Calculated properties

Task: estimate the DFT-LDA result for chalcopyrite CdSnP2 (I-42d).
Answer: net magnetic moment 0.00 μB/formula unit

Task: estimate the DFT (PBE) result for NiPt2B2 (R-3m).
Answer: total spin moment 0.00 μB per formula unit